AgGaTe2 (space group R3m)
functional: HSE03
volume of the conventional unit cell (hexagonal axes): 379.3 Å³
number of atoms in the cell: 12
volume per atom: 31.61 Å³

Mn4Co8Pb3Sb (space group Pm-3m, no. 221)
functional: SevenNet-0 (machine-learned potential)
volume of the conventional unit cell: 224.1 Å³
number of atoms in the cell: 16
volume per atom: 14.00 Å³